First-principles data

compound & symmetry & system & functional & result \\
\hline
AlB2-type VB2 & P6/mmm & +1.5% uniaxial strain along [11-20] & r²SCAN & lowest optical phonon at the zone centre (negative if imaginary) 460.7 cm⁻¹; electron-phonon coupling constant λ 0.329; electrons' mean free path at 300 K 9.158 nm \\
GaY$_{2}$ScN$_{4}$ & R$\bar{3}$m, no. 166 & - & PET-OMAD-S+D3(BJ) (machine-learned potential) & lowest optical phonon at the zone centre (negative if imaginary) 84.69 cm⁻¹ \\
gamma-titanium monoaluminide & - & under an applied pressure of 6 GPa & GGA-PBE & lowest optical phonon at the zone centre (negative if imaginary) 280.6 cm⁻¹ \\